α-SnO, sodium–potassium complex (Na(Sn)–K(Sn)); r²SCAN; lowest energy found relative to the nearest pair (charge -2, 4.94 Å apart): -0.03 eV